Mg3NiIn3Ge2 [P-62m] was studied in DFT (r2SCAN), where its conventional cell volume equals 177.5 Å³, its number of formula units Z equals 1 and its volume per atom equals 19.73 Å³. BaRhPb3 [I4mm, tetragonal] was studied in DFT (r2SCAN), where its cell volume (10 atoms) equals 292.6 Å³.